MgCuAl₄O₈ (F-43m, cubic); DFT (PBEsol); unit cell volume 530.8 Å³; number of atoms in the cell 56; volume per atom 9.479 Å³